Computed values

Formula & Symmetry & Functional & Result \\
\hline
orthorhombic SrLaAsO & Pmc2$_1$ & r2SCAN+rVV10 shifted to the HSE06 gap & calculated offset of the absorption onset above the band gap 0.15 eV; absorption threshold for vertical transitions at α = 10 μm⁻¹ 2.48 eV; direct optical absorption coefficient α at λ = 589 nm 5.9 per μm; ideal solar cell efficiency for a 0.5 μm thick absorber with direct absorption only 25.1 % \\
tetragonal CsRbCa$_2$Sb$_2$ & P4mm & r2SCAN+rVV10 shifted to the HSE06 gap & calculated offset of the absorption onset above the band gap 0.27 eV; absorption threshold for vertical transitions at α = 10 μm⁻¹ 2.72 eV; direct optical absorption coefficient α at λ = 589 nm 0.00 per μm; ideal solar cell efficiency for a 0.5 μm thick absorber with direct absorption only 11.3 % \\
Na2PbNpS4 & P2/m & r2SCAN shifted to the HSE06 gap & calculated offset of the absorption onset above the band gap 0.30 eV; absorption threshold for vertical transitions at α = 10 μm⁻¹ 3.53 eV; direct optical absorption coefficient α at λ = 589 nm 3.2 per μm; ideal solar cell efficiency for a 0.5 μm thick absorber with direct absorption only 19.2 % \\
orthorhombic Fr$_2$RhO$_3$ & Cmcm & r2SCAN+rVV10 shifted to the HSE06 gap & calculated offset of the absorption onset above the band gap 0.05 eV; absorption threshold for vertical transitions at α = 10 μm⁻¹ 2.09 eV; ideal solar cell efficiency for a 0.5 μm thick absorber with direct absorption only 10.0 % \\